Simulation summary

Task: estimate the DFT (r2SCAN) result for HfMg2O4 (No. 227) (at 600 K).
Answer: cubic anharmonic force as a percentage of the harmonic force at classical thermal displacements 22, percentage share of four-phonon interactions in the scattering of heat-conducting phonons 7 and coherence contribution to lattice thermal conductivity in percent 10